[r²SCAN+D4] I2O5 in C2/c: unit cell volume = 462.6 Å³, number of atoms in the cell = 28
[DFT-LDA] In4NP2Sb in #115: volume of the unit cell (8 atoms) = 191.6 Å³